Computed values

Calculations on MgTiNi<sub>2</sub> intermetallic (Fm-3m, no. 225) (on the lattice of MgZrNi2) with r2SCAN meta-GGA yield a computed band gap E<sub>g</sub> of 0.00 eV.